Simulation summary

With r²SCAN, we obtain for CoCr4Te8 in P-3m1 a size of the spin moment per cobalt atom with spin-orbit interaction included of 0.71 Bohr magnetons, a size of the spin moment per chromium atom with spin-orbit interaction included of 3.14 Bohr magnetons, a size of the spin moment per tellurium atom with spin-orbit interaction included of 0.19 Bohr magnetons and a net spin moment μS from a spin-orbit calculation of 11.76 μB per formula unit.
With r²SCAN, we obtain for Ir2WAl in P4/mmm a resistivity–mean free path product along the worst axis of 14.2 ×10⁻¹⁶ Ω m².
With r²SCAN, we obtain for La3O4Br in Cmcm (at T = 600 K) a lattice thermal conductivity κL in the a direction of 2.1 W m-1 K-1, a b-axis lattice thermal conductivity of 1.2 W m-1 K-1 and a c-axis lattice thermal conductivity of 1.9 W m-1 K-1.
With r²SCAN, we obtain for WRh6Sb in P4/mmm a partial DOS of W 5d states at EF per eV and W atom of 0.15, a partial DOS of Rh 4d states at EF per eV and Rh atom of 0.51, a partial DOS of Sb 5s states at EF per eV and Sb atom of 0.005 and a partial DOS of Sb 5p states at EF per eV and Sb atom of 0.10.
Calculations on tricadmium silicate (Cd3SiO5) in P4/nmm with r2SCAN+SOC yield an undoped electrical conductivity over relaxation time at 900 K of 0.00081 ×10¹⁸ per Ω m s.
With r2SCAN shifted to the HSE06 gap+SOC, we obtain for CsTl2Bi2Cl9 in P-3m1 a computed absorption onset energy minus bandgap of 0.18 eV, a direct absorption onset at α = 10 μm⁻¹ of 3.03 eV, an α_direct at λ = 589 nm of 0.00 per μm and an ideal PCE at 0.5 μm absorber thickness (direct transitions only) of 7.4 %.
With r2SCAN+rVV10, we obtain for Pm-3m NbRh3(110) on Pna21 ZnSiN2(010) (remark: this method failed a lab check: work of separation) a work of separation (WoS) of 2.71 J/m².
With r2SCAN+SOC, we obtain for holes in Ag2BeGeS4 in I-4 a S (600 K, doping 1e+18 cm⁻³) of 793 μV/K, a S (600 K, doping 1e+19 cm⁻³) of 595 μV/K, a S (600 K, doping 1e+20 cm⁻³) of 396 μV/K and a S (600 K, doping 1e+21 cm⁻³) of 200 μV/K.
Calculations on Sr2CmNbO6 in P2_1/c with r2SCAN shifted to the HSE06 gap yield a n∞ of 2.05, an optical dielectric constant of 4.22, a RI at 589 nm of 2.11, a static electronic birefringence of 0.010, a Δn at 589 nm of 0.011 and an Abbe number (νd) of 27.
With r²SCAN, we obtain for Sr2BN2I in P21/m (at 300 K) a lattice thermal conductivity κL in the a direction of 1.1 W m-1 K-1, a b-axis lattice thermal conductivity of 3.0 W m-1 K-1 and a c-axis lattice thermal conductivity of 0.99 W m-1 K-1.
Calculations on a-(SnO2)0.6(MgO)0.289(Ga2O3)0.111 with r2SCAN+rVV10 (remark: a learned potential made the glass) yield an amorphous limit of thermal conductivity (Cahill–Pohl) at 300 K of 1.0 W m-1 K-1, a high-temperature minimum thermal conductivity (Cahill model) of 1.2 W m-1 K-1, a longitudinal sound velocity of 5.45 km/s and a transverse sound velocity vt of 2.85 km/s.
With r2SCAN+SOC, we obtain for CsBiHg2S4 in I222 a magnitude of the valence-band spin splitting of 33 meV and a conduction-band spin splitting Δc of 85 meV.
With LDA, we obtain for YCu3B2 in P6/mmm (remark: doubtful: it includes the strain energy of another functional's geometry) a formation energy from the elements of 0.01 eV/atom.
Calculations on RhPd2Zn3 in P4/mmm with r²SCAN yield a n(Rh 4d) per atom summed over filled states of 8.8, a normalized first moment of the occupied Rh 4d projected density of states about EF of -2.17 eV, a n(Pd 4d) per atom summed over filled states of 9.6, a normalized first moment of the occupied Pd 4d projected density of states about EF of -3.32 eV, a n(Zn 3d) per atom summed over filled states of 10 and a normalized first moment of the occupied Zn 3d projected density of states about EF of -7.28 eV.
Calculations on the (100) surface of NaLiTe in Pnma with r2SCAN+rVV10 yield an E_surf of 0.43 J/m².
With r²SCAN, we obtain for Ra3(AsO4)2 in P-3m1 a bulk modulus B0 of 50 GPa.
With r²SCAN, we obtain for IrPTe in P2_13 (at T = 300 K) a frequency ω at which the normalized cumulative κL of 100 nm grains reaches 50% of 95 cm^-1 and a frequency ω at which the normalized cumulative κL of 100 nm grains reaches 90% of 136 cm^-1.
With LDA, we obtain for RbBrCl2 in R-3m a softest optical mode frequency at q = 0 (negative if unstable) of 66.58 cm^-1.
With r2SCAN's bands fitted to HSE06's (with spin-orbit coupling), we obtain for tungsten ditelluride (WTe2) in R3m a HSE06 band gap of the underlying bands, including spin–orbit coupling of 0.83 eV.
Calculations on sodium triselenide (Na2Se3) in Pnma with r²SCAN yield an energy above the convex hull of 0.0 meV per atom, an E_coh of 2.76 eV/atom and a mass per unit volume of 3.79 g/cc.
Calculations on HfTaGe in I4/mmm with GGA-PBEsol yield a softest optical mode frequency at q = 0 (negative if unstable) of 91.25 cm^-1.
Calculations on gallium selenide (GaSe) in C2/m (bands: hse06, direction: fastest, kelvin: 300, field: 100, length: 50) with ensemble Monte Carlo (on r2SCAN's valleys corrected by HSE06) yield an electron drift mobility in the field direction from Monte Carlo simulation of 500 cm2/V·s.
Calculations on K2Pu2F7 in Cmmm with r²SCAN yield a Pu atomic magnetic moment μ(Pu) of 4.78 Bohr magnetons.
With RS-DDH, we obtain for CH4N2Se in P4/nmm a computed Eg (direct) of 5.932 eV.
Calculations on GdAsTe in Pnma with Boltzmann equation in r2SCAN (remark: without scattering by spins) yield a ratio of largest to smallest principal lattice thermal conductivity at 300 K from the phonon Boltzmann equation at the r²SCAN level of 2.05, a minimum principal component of κph(300 K) from the BTE at the r²SCAN level of 3.19 W m-1 K-1 and an orientationally averaged κ_lat at 300 K from r2SCAN of 4.7 W m-1 K-1.
With r2SCAN+rVV10 with HSE06 band edges, we obtain for a trigonal CdAs2O6 (10-11)/trigonal SnS2 (0001) heterostructure a valence band offset (CdAs2O6 relative to SnS2) of -1.72 eV and a conduction band offset (CdAs2O6 relative to SnS2) of 0.223 eV.
With r2SCAN+rVV10, we obtain for Rb2Hg2PdBr4Cl4 in C2/m an energy above the convex hull of 0.0 meV per atom, an E_coh of 2.62 eV/atom, a mass per unit volume of 5.07 g/cc and a spin-orbit-corrected formation energy per atom of -1.170 eV/atom.
Calculations on NaCa2Al2(PO4)2(OH)F4·2H2O in P21/m with r²SCAN yield an electron mass 3° off the ab-plane normal of 0.54 m0 and an effective electron mass m*e (⊥ to that direction) of 0.53 m0.
Calculations on Rb2AgPa2Se6 in C2/m with r2SCAN+rVV10 yield an energy above the convex hull of 66 meV per atom, an E_coh of 4.55 eV/atom, a mass per unit volume of 5.67 g/cc and a spin-orbit-corrected formation energy per atom of -1.398 eV/atom.
Calculations on AgVP2O7 in P2_1/c with r2SCAN+U yield a valence band effective density of states Nv at 300 K of 3.8e+20 per cm³, a splitting between the top valence band and the next same-spin band of 0.00 eV and an energy spacing ΔE between the α- and β-spin valence-band tops of 0.98 eV.
With HSE06+SOC, we obtain for holes in Zn5Te4S in Imm2 a S (600 K, doping 1e+18 cm⁻³) of 522 μV/K, a S (600 K, doping 1e+19 cm⁻³) of 326 μV/K, a S (600 K, doping 1e+20 cm⁻³) of 141 μV/K and a S (600 K, doping 1e+21 cm⁻³) of 49 μV/K.
With r2SCAN+SOC, we obtain for conduction-band electrons in SrBi6O4(PO4)4 in P-1 a S (300 K, doping 1e+18 cm⁻³) of -681 μV/K, a S (300 K, doping 1e+19 cm⁻³) of -482 μV/K, a S (300 K, doping 1e+20 cm⁻³) of -285 μV/K and a S (300 K, doping 1e+21 cm⁻³) of -95 μV/K.